Simulation summary

## Ge3Si5Sn8 (Pm)
r²SCAN results
lattice constant a: 8.587 Å
lattice constant b: 4.240 Å
lattice constant c: 12.82 Å
density: 4.936 g/cm³
mean distance to the nearest neighbour: 2.545 Å
β of the conventional cell: 109.4 °

## Ti3VN4 (Cmmm), Nb substituting for V, 1 in 4
r²SCAN results
lattice constant a: 5.968 Å
lattice constant b: 8.449 Å
lattice constant c: 2.986 Å
mean distance from the doped site to its 6 nearest neighbours: 2.143 Å
change in volume per atom: 1.644 %

## LiBa2RuO6 (Fm-3m)
r²SCAN results
lattice constant a: 8.054 Å
density: 6.085 g/cm³
mean distance to the nearest neighbour: 2.104 Å

## MnNbSe4V (P1), substitutional Te impurity at the Se site (Te_Se) (next to 1 Mn, 1 Nb and 2 V), on 1 of 16 sublattice sites
GGA-PBEsol results
lattice constant a: 6.811 Å
lattice constant b: 6.951 Å
lattice constant c: 7.087 Å
mean distance from the doped site to its 4 nearest neighbours: 2.655 Å
change in volume per atom: 1.542 %

## CN2NbTa2 (Cm)
r²SCAN results
lattice constant a: 7.712 Å
lattice constant b: 2.980 Å
lattice constant c: 11.79 Å

## CuLa3S7Zr (P63)
HSE results
lattice constant a: 9.979 Å
lattice constant c: 6.671 Å
density: 4.594 g/cm³
mean distance to the nearest neighbour: 2.465 Å
shortest distance from Zr to its first shell of neighbours: 2.396 Å
longest distance from Zr to its first shell of neighbours: 2.458 Å

## Ge4Se3Te (Pm), -1.6% uniaxial strain along [010]
r2SCAN+rVV10 results
lattice constant a: 4.657 Å
lattice constant b: 3.827 Å
lattice constant c: 11.14 Å
density: 5.479 g/cm³
mean distance to the nearest neighbour: 2.574 Å
shortest distance from Se to its first shell of neighbours: 2.542 Å

## AlAs3Ga3P (P3m1)
r²SCAN results
lattice constant a: 3.958 Å
lattice constant c: 13.05 Å
density: 4.613 g/cm³
mean distance to the nearest neighbour: 2.416 Å
shortest distance from P to its first shell of neighbours: 2.372 Å
longest distance from P to its first shell of neighbours: 2.405 Å